DFT results

When dithallium tritelluride (Tl2Te3) [C2/c] (temperature: 600) is calculated with PET-OMAD, anharmonic (SCPH), on a structure that the potential relaxed and DFT didn't, the vibrational free energy at 600 K from SCPH with a machine-learned potential is -316.0 meV/atom, the vibrational entropy at 600 K by SCPH in a learned potential is 376.5 J/(mol K) and the onset temperature of phonon stability (SCPH, ML potential) is 0.0 K.

We ran PET-MAD, anharmonic (SCPH), on a structure that the potential relaxed and DFT didn't on Cd₂HgLi₃Sb₃ [I-4m2] (temperature: 600) and found that its vibrational free energy at 600 K from SCPH with a machine-learned potential is -202.6 meV/atom, its vibrational entropy at 600 K by SCPH in a learned potential is 517.5 J/(mol K), its onset temperature of phonon stability (SCPH, ML potential) is 0.0 K and its MLIP-based SCPH anharmonicity σ at T = 600 K excluding zero-point fluctuations is 0.46.

We ran PET-MAD, anharmonic (SCPH), on a structure that the potential relaxed and DFT didn't on Cd₂RbSbTe [P3m1] (temperature: 600) and found that its vibrational free energy at 600 K from SCPH with a machine-learned potential is -264.5 meV/atom, its vibrational entropy at 600 K by SCPH in a learned potential is 337.0 J/(mol K) and its onset temperature of phonon stability (SCPH, ML potential) is 0.0 K.

When Pb₃AgSbTe₅ [R3m] (temperature: 600) is calculated with PET-OMat, anharmonic (SCPH), on a structure that the potential relaxed and DFT didn't, the vibrational free energy at 600 K from SCPH with a machine-learned potential is -297.5 meV/atom and the vibrational entropy at 600 K by SCPH in a learned potential is 724 J/(mol K).

When KHgSb [P4/nmm] (temperature: 600) is calculated with PET-MAD, anharmonic (SCPH), on a structure that the potential relaxed and DFT didn't, the vibrational free energy at 600 K from SCPH with a machine-learned potential is -278.5 meV/atom, the vibrational entropy at 600 K by SCPH in a learned potential is 208.8 J/(mol K), the onset temperature of phonon stability (SCPH, ML potential) is 0.0 K and the MLIP-based SCPH anharmonicity σ at T = 600 K excluding zero-point fluctuations is 0.59.